Computed values

AM05 gives Ag₂Ti [I4/mmm, #139] a net moment per formula unit of 0.46 μB.
r²SCAN predicts that Fe6GaSn [Fm-3m] has a net moment per formula unit of 15.18 μB.
r2SCAN+rVV10 predicts that C₁₇H₁₁Cl₂CuHgN₅ [P-1, #2] has a net moment per formula unit of 0.00 μB.
HSE predicts that GeMn₄SiTa₂ [P4/mmm, #123] (remark: doubtful: it relaxed to a cell whose proportions differ from the given one's by over 8%; another spin order may be lower) has a net moment per formula unit of 11.44 μB.
GGA-PBE gives KCuH2 [I4/mcm] a net moment per formula unit of 0.00 μB.
HSE predicts that Be₂MgSe₃ [Cmc2₁, #36] has a net moment per formula unit of 0.00 μB.
HSE gives HfIn₄TiZr₄ [P4/m, #83] (remark: another spin order may be lower) a net moment per formula unit of 4.24 μB.
HSE predicts that tetragonal diiron boride has a net moment per formula unit of 5.43 μB.
r2SCAN+rVV10 predicts that Ca2AsN3 [Cmc21] has a net moment per formula unit of 0.00 μB.
r2SCAN+rVV10 predicts that Ba₄GeP₄ [P-43n, #218] has a net moment per formula unit of 0.00 μB.
GGA-PBE predicts that Cr3Si-type Nb₃Sb has a net moment per formula unit of 0.00 μB.
r2SCAN+D4 gives Cl₂·H₂O [P2/c, #13] a net moment per formula unit of 0.00 μB.